With r2SCAN+rVV10, we obtain for NaIBr₄ (C2/c) a conduction-band effective mass of 2.10 m0.

Calculations on CuRu₂(P₂O₇)₂ (P1̄) with r2SCAN meta-GGA yield a bulk modulus of 64 GPa.

Calculations on MgZr₂Zn₂ (Cmmm) with r2SCAN meta-GGA yield a worst-axis ρ0λ of 18.3 ×10⁻¹⁶ Ω m².

With r2SCAN meta-GGA, we obtain for ScZrSe₂ (Imm2) an elastic modulus c44 of 62.5 GPa, an elastic modulus c55 of 64.9 GPa and an elastic modulus c66 of 93.7 GPa.

With r2SCAN meta-GGA, we obtain for Sc2Sb (I4/mmm) a Sc-3d N(EF) per eV per Sc atom of 1.17, a Sb-5s N(EF) per eV per Sb atom of 0.005 and a Sb-5p N(EF) per eV per Sb atom of 0.057.

With r2SCAN meta-GGA, we obtain for La₂TmInO₆ (P2₁/c) a m*_DOS (electrons) of 0.58 m0, a Nc at 300 K of 1.1e+19 cm⁻³, a ΔE to next CB of 0.33 eV, an effective mass of holes of 1.6 m0, a valence band DOS mass of 1.5 m0 and an effective density of states in the valence band at 300 K of 4.8e+19 cm⁻³.

With r2SCAN meta-GGA, we obtain for Sr₂Ag₄Zn₃Al (P4̄m2) an imaginary part of the interband dielectric function at 3 eV of 3.3 and an imaginary part of the interband dielectric function at 5 eV of 3.8.

Calculations on O vacancy in Sn2O(CN2) (Pccn) with r2SCAN with HSE06 band edges (remark: further charges may be stable) yield a (2+/+) double donor level above the valence band of 0.40 eV, a (2+/+) double donor level below the conduction band of 1.60 eV, a (+/0) donor level above the valence band of 0.58 eV and a donor ionization energy (+/0) of 1.42 eV.